r2SCAN+rVV10 gives ClLuS [P4_2/mmc, no. 131] a density of 5.12 g/cm³, an energy above competing phases of 19 meV/atom and a cohesive energy of 5.45 eV/atom.